compound  symmetry  functional  result  measured
La2Rh4GaSn3  P-4m2  r2SCAN meta-GGA  energy above the hull (EAH) 26 meV per atom; E$_{coh}$ per atom 5.04 eV atom⁻¹; total DOS at the Fermi energy 0.68 per eV per atom; unenhanced Sommerfeld coefficient γ 16.0 mJ/(mol K²); D$_{calc}$ 8.75 g/cm³; DFT+SOC formation energy -0.810 eV atom⁻¹  -
Ag$_4$Pd$_5$Zn  No. 123  r2SCAN meta-GGA  energy above the hull (EAH) 13 meV per atom; E$_{coh}$ per atom 3.53 eV atom⁻¹; total DOS at the Fermi energy 0.33 per eV per atom; unenhanced Sommerfeld coefficient γ 7.7 mJ/(mol K²); D$_{calc}$ 10.94 g/cm³  -
Al$_5$CuW$_2$  No. 123  r2SCAN meta-GGA  energy above the hull (EAH) 30 meV per atom; E$_{coh}$ per atom 4.89 eV atom⁻¹; total DOS at the Fermi energy 0.09 per eV per atom; unenhanced Sommerfeld coefficient γ 1.76 mJ/(mol K²); D$_{calc}$ 8.12 g/cm³; DFT+SOC formation energy -0.153 eV atom⁻¹  -
BaPd12Si6  R-3m  r2SCAN meta-GGA  energy above the hull (EAH) 10 meV per atom; E$_{coh}$ per atom 4.86 eV atom⁻¹; total DOS at the Fermi energy 0.46 per eV per atom; unenhanced Sommerfeld coefficient γ 20.7 mJ/(mol K²); D$_{calc}$ 8.43 g/cm³  -
Ti10RhSb5  I422  r2SCAN meta-GGA  energy above the hull (EAH) 8 meV per atom; E$_{coh}$ per atom 4.66 eV atom⁻¹; total DOS at the Fermi energy 0.71 per eV per atom; unenhanced Sommerfeld coefficient γ 26.9 mJ/(mol K²); D$_{calc}$ 6.84 g/cm³; DFT+SOC formation energy -0.598 eV atom⁻¹  -
Ag$_3$Gd$_3$GeSi$_2$  No. 189  r2SCAN meta-GGA  energy above the hull (EAH) 0.0 meV per atom; E$_{coh}$ per atom 4.38 eV atom⁻¹; total DOS at the Fermi energy 0.10 per eV per atom; unenhanced Sommerfeld coefficient γ 2.07 mJ/(mol K²); D$_{calc}$ 8.24 g/cm³  -
CuPt$_2$Rh  No. 123  r2SCAN meta-GGA  energy above the hull (EAH) 22 meV per atom; E$_{coh}$ per atom 5.27 eV atom⁻¹; total DOS at the Fermi energy 0.68 per eV per atom; unenhanced Sommerfeld coefficient γ 6.40 mJ/(mol K²); D$_{calc}$ 16.4 g/cm³; DFT+SOC formation energy -0.091 eV atom⁻¹  -
In$_3$Mg$_2$Zn$_2$  No. 65  r2SCAN meta-GGA  energy above the hull (EAH) 63 meV per atom; E$_{coh}$ per atom 1.99 eV atom⁻¹; total DOS at the Fermi energy 0.35 per eV per atom; unenhanced Sommerfeld coefficient γ 5.67 mJ/(mol K²); D$_{calc}$ 5.85 g/cm³  -
HfInZn  No. 187  r2SCAN meta-GGA  energy above the hull (EAH) 70 meV per atom; E$_{coh}$ per atom 3.61 eV atom⁻¹; total DOS at the Fermi energy 0.32 per eV per atom; unenhanced Sommerfeld coefficient γ 2.22 mJ/(mol K²); D$_{calc}$ 10.43 g/cm³; DFT+SOC formation energy -0.202 eV atom⁻¹  -
Cu$_2$F$_7$NaTl$_2$  No. 139  r2SCAN meta-GGA  energy above the hull (EAH) 51 meV per atom; E$_{coh}$ per atom 3.63 eV atom⁻¹; total DOS at the Fermi energy 0.15 per eV per atom; unenhanced Sommerfeld coefficient γ 4.2 mJ/(mol K²); D$_{calc}$ 6.49 g/cm³; DFT+SOC formation energy -2.003 eV atom⁻¹  -
TiVCu4Al2  P4/mmm  r2SCAN meta-GGA  energy above the hull (EAH) 59 meV per atom; E$_{coh}$ per atom 4.24 eV atom⁻¹; total DOS at the Fermi energy 0.45 per eV per atom; unenhanced Sommerfeld coefficient γ 8.40 mJ/(mol K²); D$_{calc}$ 6.38 g/cm³  -
Ba2Pd  I41/amd  r2SCAN meta-GGA  energy above the hull (EAH) 20 meV per atom; E$_{coh}$ per atom 3.16 eV atom⁻¹; total DOS at the Fermi energy 0.60 per eV per atom; unenhanced Sommerfeld coefficient γ 4.23 mJ/(mol K²); D$_{calc}$ 4.58 g/cm³  -
AuPdPtV  No. 99  r2SCAN meta-GGA  energy above the hull (EAH) 73 meV per atom; E$_{coh}$ per atom 4.79 eV atom⁻¹; total DOS at the Fermi energy 0.80 per eV per atom; unenhanced Sommerfeld coefficient γ 7.56 mJ/(mol K²); D$_{calc}$ 14.84 g/cm³; DFT+SOC formation energy -0.316 eV atom⁻¹  -
GeNi$_4$Y  No. 65  r2SCAN meta-GGA  energy above the hull (EAH) 0.0 meV per atom; E$_{coh}$ per atom 4.91 eV atom⁻¹; total DOS at the Fermi energy 0.65 per eV per atom; unenhanced Sommerfeld coefficient γ 9.18 mJ/(mol K²); D$_{calc}$ 7.99 g/cm³  -
AgAl$_6$  No. 2  r2SCAN meta-GGA  energy above the hull (EAH) 52 meV per atom; E$_{coh}$ per atom 3.45 eV atom⁻¹; total DOS at the Fermi energy 0.36 per eV per atom; unenhanced Sommerfeld coefficient γ 5.95 mJ/(mol K²); D$_{calc}$ 3.94 g/cm³  -
Cu$_3$Ge$_2$Zr  No. 12  r2SCAN meta-GGA  energy above the hull (EAH) 61 meV per atom; E$_{coh}$ per atom 4.47 eV atom⁻¹; total DOS at the Fermi energy 0.25 per eV per atom; unenhanced Sommerfeld coefficient γ 3.48 mJ/(mol K²); D$_{calc}$ 7.97 g/cm³  -
CuLa$_2$Si  No. 11  r2SCAN meta-GGA  energy above the hull (EAH) 42 meV per atom; E$_{coh}$ per atom 4.60 eV atom⁻¹; total DOS at the Fermi energy 0.81 per eV per atom; unenhanced Sommerfeld coefficient γ 7.60 mJ/(mol K²); D$_{calc}$ 5.94 g/cm³  -
GeSi$_2$Sr$_2$  No. 12  r2SCAN meta-GGA  energy above the hull (EAH) 90 meV per atom; E$_{coh}$ per atom 3.81 eV atom⁻¹; total DOS at the Fermi energy 0.39 per eV per atom; unenhanced Sommerfeld coefficient γ 4.60 mJ/(mol K²); D$_{calc}$ 3.90 g/cm³  -
Au$_3$Hf$_2$Ru  No. 99  r2SCAN meta-GGA  energy above the hull (EAH) 56 meV per atom; E$_{coh}$ per atom 5.45 eV atom⁻¹; total DOS at the Fermi energy 0.20 per eV per atom; unenhanced Sommerfeld coefficient γ 2.88 mJ/(mol K²); D$_{calc}$ 16.35 g/cm³; DFT+SOC formation energy -0.597 eV atom⁻¹  -
Ni$_2$P$_2$Yb  No. 139  r2SCAN meta-GGA  energy above the hull (EAH) 0.0 meV per atom; E$_{coh}$ per atom 4.66 eV atom⁻¹; total DOS at the Fermi energy 0.54 per eV per atom; unenhanced Sommerfeld coefficient γ 6.40 mJ/(mol K²); D$_{calc}$ 8.54 g/cm³; DFT+SOC formation energy -1.046 eV atom⁻¹  -
Co$_7$Rh$_3$  No. 12  r2SCAN meta-GGA  energy above the hull (EAH) 28 meV per atom; E$_{coh}$ per atom 4.93 eV atom⁻¹; total DOS at the Fermi energy 0.78 per eV per atom; unenhanced Sommerfeld coefficient γ 18.3 mJ/(mol K²); D$_{calc}$ 9.93 g/cm³  -
MnCr3Se8  R-3m  r2SCAN+rVV10  energy above the hull (EAH) 35 meV per atom; E$_{coh}$ per atom 3.68 eV atom⁻¹; total DOS at the Fermi energy 0.42 per eV per atom; unenhanced Sommerfeld coefficient γ 12.0 mJ/(mol K²); D$_{calc}$ 5.56 g/cm³  -
AmMoN$_3$  No. 15  r2SCAN meta-GGA  energy above the hull (EAH) 0.0 meV per atom; E$_{coh}$ per atom 5.33 eV atom⁻¹; total DOS at the Fermi energy 0.39 per eV per atom; unenhanced Sommerfeld coefficient γ 4.65 mJ/(mol K²); D$_{calc}$ 8.32 g/cm³; DFT+SOC formation energy -0.906 eV atom⁻¹  -
Y2MgSn9  P4/mmm  r2SCAN meta-GGA  energy above the hull (EAH) 116 meV per atom; E$_{coh}$ per atom 3.51 eV atom⁻¹; total DOS at the Fermi energy 0.44 per eV per atom; unenhanced Sommerfeld coefficient γ 12.5 mJ/(mol K²); D$_{calc}$ 6.82 g/cm³; DFT+SOC formation energy -0.234 eV atom⁻¹  -
Cu$_6$Pd$_2$Pt  No. 12  r2SCAN meta-GGA  energy above the hull (EAH) 15 meV per atom; E$_{coh}$ per atom 4.26 eV atom⁻¹; total DOS at the Fermi energy 0.29 per eV per atom; unenhanced Sommerfeld coefficient γ 6.12 mJ/(mol K²); D$_{calc}$ 11.41 g/cm³; DFT+SOC formation energy -0.115 eV atom⁻¹  -
B$_2$Co$_3$Hf  No. 191  r2SCAN meta-GGA  energy above the hull (EAH) 47 meV per atom; E$_{coh}$ per atom 5.98 eV atom⁻¹; total DOS at the Fermi energy 0.33 per eV per atom; unenhanced Sommerfeld coefficient γ 4.62 mJ/(mol K²); D$_{calc}$ 10.4 g/cm³; DFT+SOC formation energy -0.488 eV atom⁻¹  -
AuCo$_2$Se$_4$  No. 227  r2SCAN meta-GGA  energy above the hull (EAH) 22 meV per atom; E$_{coh}$ per atom 3.55 eV atom⁻¹; total DOS at the Fermi energy 0.40 per eV per atom; unenhanced Sommerfeld coefficient γ 6.65 mJ/(mol K²); D$_{calc}$ 7.92 g/cm³; DFT+SOC formation energy -0.274 eV atom⁻¹  -
Al$_4$FeLa  No. 51  r2SCAN meta-GGA  energy above the hull (EAH) 28 meV per atom; E$_{coh}$ per atom 4.21 eV atom⁻¹; total DOS at the Fermi energy 0.36 per eV per atom; unenhanced Sommerfeld coefficient γ 5.16 mJ/(mol K²); D$_{calc}$ 4.53 g/cm³  -
La$_5$RhTe$_4$  No. 139  r2SCAN+rVV10  energy above the hull (EAH) 40 meV per atom; E$_{coh}$ per atom 5.29 eV atom⁻¹; total DOS at the Fermi energy 0.56 per eV per atom; unenhanced Sommerfeld coefficient γ 13.2 mJ/(mol K²); D$_{calc}$ 6.68 g/cm³; DFT+SOC formation energy -1.584 eV atom⁻¹  -
FeNi4Rh  Amm2  r2SCAN meta-GGA  energy above the hull (EAH) 30 meV per atom; E$_{coh}$ per atom 4.85 eV atom⁻¹; total DOS at the Fermi energy 0.66 per eV per atom; unenhanced Sommerfeld coefficient γ 9.30 mJ/(mol K²); D$_{calc}$ 9.56 g/cm³  -
ordered NbGa$_{1.5}$Al$_{1.5}$  No. 115  r2SCAN meta-GGA  energy above the hull (EAH) 37 meV per atom; E$_{coh}$ per atom 4.42 eV atom⁻¹; total DOS at the Fermi energy 0.15 per eV per atom; unenhanced Sommerfeld coefficient γ 1.36 mJ/(mol K²); D$_{calc}$ 6.34 g/cm³  -
C14 Be$_2$W  -  r2SCAN meta-GGA  energy above the hull (EAH) 0.0 meV per atom; E$_{coh}$ per atom 5.51 eV atom⁻¹; total DOS at the Fermi energy 0.31 per eV per atom; unenhanced Sommerfeld coefficient γ 2.19 mJ/(mol K²); D$_{calc}$ 10.75 g/cm³; DFT+SOC formation energy -0.315 eV atom⁻¹  density = 10.744 g/cm³ (X-ray density)